Computed values

Q: What does r2SCAN give for TaPt9Al2 [P4/mmm] (remark: metallic, and in good metals electrons carry most of the heat)?
A: The ratio of bulk modulus to shear modulus is 2.55, the longitudinal sound velocity v_L is 4.59 km s⁻¹, the transverse speed of sound is 2.33 km s⁻¹, the mean acoustic wave velocity is 2.61 km s⁻¹, the Debye characteristic temperature is 315 K and the minimum lattice thermal conductivity κ_min is 0.84 W/mK.

Q: What does r2SCAN give for CePdSb2 [P4/nmm, tetragonal] (remark: metallic, and in good metals electrons carry most of the heat)?
A: The ratio of bulk modulus to shear modulus is 1.94, the longitudinal sound velocity v_L is 3.56 km s⁻¹, the transverse speed of sound is 1.97 km s⁻¹, the mean acoustic wave velocity is 2.19 km s⁻¹, the Debye characteristic temperature is 223 K and the minimum lattice thermal conductivity κ_min is 0.49 W/mK.

Task: estimate the r2SCAN result for Ba3SiO5 [P-43m, cubic].
Answer: ratio of bulk modulus to shear modulus 2.60, longitudinal sound velocity v_L 4.85 km s⁻¹, transverse speed of sound 2.44 km s⁻¹, mean acoustic wave velocity 2.74 km s⁻¹, Debye characteristic temperature 309 K and minimum lattice thermal conductivity κ_min 0.78 W/mK

Task: estimate the r2SCAN result for YCo2Ga5 [Immm, orthorhombic] (remark: metallic, and in good metals electrons carry most of the heat).
Answer: ratio of bulk modulus to shear modulus 2.35, longitudinal sound velocity v_L 4.79 km s⁻¹, transverse speed of sound 2.49 km s⁻¹, mean acoustic wave velocity 2.79 km s⁻¹, Debye characteristic temperature 330 K and minimum lattice thermal conductivity κ_min 0.86 W/mK

Q: What does r2SCAN give for Ca5Si2N6 [C2/c, monoclinic]?
A: The ratio of bulk modulus to shear modulus is 2.01, the longitudinal sound velocity v_L is 7.55 km s⁻¹, the transverse speed of sound is 4.13 km s⁻¹, the mean acoustic wave velocity is 4.61 km s⁻¹, the Debye characteristic temperature is 567 K and the minimum lattice thermal conductivity κ_min is 1.5 W/mK.

Task: estimate the r2SCAN result for Ca2HfTiP4 [P2/m, monoclinic] (remark: metallic, and in good metals electrons carry most of the heat).
Answer: ratio of bulk modulus to shear modulus 1.50, longitudinal sound velocity v_L 6.11 km s⁻¹, transverse speed of sound 3.63 km s⁻¹, mean acoustic wave velocity 4.02 km s⁻¹, Debye characteristic temperature 440 K and minimum lattice thermal conductivity κ_min 1.0 W/mK

Task: estimate the r2SCAN result for GdInO3 [P63cm].
Answer: ratio of bulk modulus to shear modulus 2.50, longitudinal sound velocity v_L 5.66 km s⁻¹, transverse speed of sound 2.89 km s⁻¹, mean acoustic wave velocity 3.24 km s⁻¹, Debye characteristic temperature 396 K and minimum lattice thermal conductivity κ_min 1.1 W/mK

Q: What does r2SCAN give for Ta2Ni9Sn [P4/mmm, tetragonal] (remark: metallic, and in good metals electrons carry most of the heat)?
A: The ratio of bulk modulus to shear modulus is 2.46, the longitudinal sound velocity v_L is 5.37 km s⁻¹, the transverse speed of sound is 2.76 km s⁻¹, the mean acoustic wave velocity is 3.09 km s⁻¹, the Debye characteristic temperature is 399 K and the minimum lattice thermal conductivity κ_min is 1.1 W/mK.